Calculated properties

| crystal | space group | method | formation energy [eV atom⁻¹] | experiment |
|---|---|---|---|---|
| LiBeSb | P4/nmm, No. 129 | DFT (PBEsol) | -0.22 | - |
| BaMg₄SnAs₂ | R3̄m, No. 166 | vdW-DF-cx | -0.69 | - |
| ZrOTe | R3̄m, No. 166 | r2SCAN+rVV10 | -2.30 | - |
| Pd₈P | P6̄2m, No. 189 | DFT (PBEsol) | -0.14 | - |
| NaCl-type SnSb | - | DFT (PBEsol) | -0.02 | - |
| ZrO₂ | Pbcn, No. 60 | DFT (r2SCAN) | -3.70 | ZrO2 (phase not stated): formation enthalpy -1090 kJ/mol (298 K) |
| Li₄PtH₆ | C2/m, No. 12 | DFT (r2SCAN) | -0.41 | - |
| CsRbS | P63/mmc | DFT (r2SCAN) | -1.18 | - |
| Co2Pt3PdNi2 | Pmm2 | DFT (PBE) | -0.04 | - |
| SnCu₂Sb | P6̄m2, No. 187 | DFT (PBE) | -0.01 | - |
| HfMoC | P3m1, No. 156 | DFT (PBEsol) | -0.47 | - |
| NaLiTe | P4/nmm, No. 129 | r2SCAN+rVV10 | -1.17 | - |
| Li₂BaPd₂ | I4/mmm, No. 139 | DFT (r2SCAN) | -0.41 | - |
| Sc2Fe3Co | P63/mmc | DFT (r2SCAN) | -0.23 | - |
| LiCa2Pt3 | R-3m | rev-vdW-DF2 | -0.91 | - |
| LaAgTiO₄ | P4/nmm, No. 129 | DFT (r2SCAN) | -2.81 | - |